Computed values

Within r2SCAN+rVV10, the scandium bismuth selenide ScBi4Se7 (P-3m1, no. 164) is found to have a unit cell volume (12 atoms) of 335.8 Å³.
Within r2SCAN meta-GGA, the zinc oxide Zn3O2 (P-4m2, no. 115) is found to have a unit cell volume (30 atoms) of 371.7 Å³ and a volume per atom of 12.39 Å³.
Ti3Zr3Ge2Si (P-62m, no. 189) was studied in GGA-PBEsol, where its unit cell volume (Z = 1) equals 157.4 Å³ and its volume per atom equals 17.49 Å³.
Pd2SrAsGe (I4mm, no. 107) was studied in GGA-PBEsol, where its unit cell volume (Z = 2) equals 193.7 Å³ and its volume per atom equals 19.37 Å³.
the barium rhodium silicide BaRhSi (P4/nmm, no. 129) was studied in r2SCAN meta-GGA, where its unit cell volume equals 169.0 Å³ and its number of formula units Z equals 2.
the bismuth antimonide Bi7Sb (R3m, no. 160) was studied in HSE06 hybrid DFT, where its unit cell volume (hexagonal axes) equals 854.3 Å³ and its number of atoms in the cell equals 24.
HfNaRbTeO6 (F-43m, no. 216) was studied in r2SCAN+rVV10, where its unit cell volume equals 509.6 Å³ and its number of atoms in the cell equals 40.
Within r2SCAN meta-GGA, the La-Ni-Al compound La6NiAl2 (P-62m, no. 189) is found to have a unit cell volume of 264.7 Å³, a number of atoms in the cell of 9 and a volume per atom of 29.41 Å³.
Within r2SCAN meta-GGA, the La-Ir-Zn compound La2Ir2Zn (C2/c, no. 15) is found to have a unit cell volume of 444.0 Å³, a number of formula units Z of 4 and a volume per atom of 22.20 Å³.
Pd5PtSe12 (C2/m) was studied in r2SCAN+rVV10, where its unit cell volume (Z = 2) equals 760.7 Å³ and its volume per atom equals 21.13 Å³.
Within MACE-MPA-0 (machine-learned potential), defect chalcopyrite cadmium gallium telluride (I-4, no. 82) is found to have a unit cell volume (14 atoms) of 473.6 Å³ and a volume per atom of 33.83 Å³.
Within r2SCAN meta-GGA, the Ca-Cu compound Ca3Cu8 (Im-3m, no. 229) is found to have a unit cell volume of 737.9 Å³ and a number of atoms in the cell of 44.
carbon dioxide (CO2) (P42/mnm, no. 136) was studied in r2SCAN+D4, where its unit cell volume equals 81.26 Å³ and its number of atoms in the cell equals 6.
Within GGA-PBEsol, the Sr-Pb-Sn compound SrPbSn (P63/mmc, no. 194) is found to have a unit cell volume (12 atoms) of 401.6 Å³.
the titanium aluminum bismuth antimonide Ti8Al2BiSb (P-1, no. 2) was studied in HSE06 hybrid DFT, where its unit cell volume equals 209.1 Å³ and its number of atoms in the cell equals 12.
Within SCAN, PbGaIO6 (P312, no. 149) is found to have a unit cell volume (9 atoms) of 124.5 Å³ and a volume per atom of 13.83 Å³.
Within SCAN+rVV10, C26H20N2O4S4 (C2/c) (remark: doubtful: the cell isn't fully relaxed) is found to have a unit cell volume (Z = 4) of 2337 Å³.
Within GGA-PBEsol, iridarsenite (iridium diarsenide) is found to have a unit cell volume of 209.5 Å³ and a number of atoms in the cell of 12.
Within SevenNet-0 (machine-learned potential), Ga2B2AsBi3 (C2, no. 5) (remark: doubtful: it relaxed to a cell whose proportions differ from the given one's by over 8%) is found to have a unit cell volume (Z = 2) of 381.0 Å³.
Within r2SCAN+rVV10, the francium lithium aluminum phosphide Fr2LiAlP2 (Ibam, no. 72) is found to have a unit cell volume (24 atoms) of 676.6 Å³.
Within r2SCAN meta-GGA, the Rh-Pt compound Rh7Pt3 (C2/m, no. 12) is found to have a unit cell volume (20 atoms) of 283.6 Å³.
Within BEEF-vdW, Y2C electride (R-3m) is found to have a unit cell volume (hexagonal axes, Z = 3) of 207.6 Å³ and a volume per atom of 23.07 Å³.
Within PET-OMAD-S (machine-learned potential), the Sc-Zr-Cd compound Sc4ZrCd5 (P4/mmm, no. 123) is found to have a unit cell volume of 210.5 Å³ and a number of formula units Z of 1.
Sr8Au2N (C2/m) was studied in r2SCAN+rVV10, where its unit cell volume (22 atoms) equals 854.9 Å³.
1T-stannic selenide was studied in rVV10, where its unit cell volume (Z = 1) equals 81.36 Å³ and its volume per atom equals 27.12 Å³.
the cesium scandium telluride CsScTe2 (R-3m, no. 166) was studied in HSE06 hybrid DFT, where its unit cell volume (hexagonal axes, 12 atoms) equals 432.5 Å³.
η-Sn4Au (Ccce, no. 68) was studied in GGA-PBE, where its unit cell volume equals 525.8 Å³, its number of formula units Z equals 4 and its volume per atom equals 26.29 Å³.
the Mg-La-Cu-Zn compound MgLaCuZn (F-43m, no. 216) was studied in GGA-PBEsol, where its unit cell volume equals 326.0 Å³ and its number of atoms in the cell equals 16.
Within r2SCAN meta-GGA, the Zr-Ni compound Zr5Ni3 (P4/mmm, no. 123) is found to have a unit cell volume of 144.3 Å³ and a number of atoms in the cell of 8.
Within r2SCAN meta-GGA, NaTcO(PO4) (Pna21) is found to have a unit cell volume of 858.2 Å³ and a number of formula units Z of 8.
Within LAK, the titanium molybdenum nitride TiMo3N4 (P-3m1, no. 164) is found to have a unit cell volume of 81.70 Å³ and a number of atoms in the cell of 8.
Cu5Zn4Al (P4/mmm) was studied in GGA-PBEsol, where its unit cell volume (Z = 1) equals 124.0 Å³ and its volume per atom equals 12.40 Å³.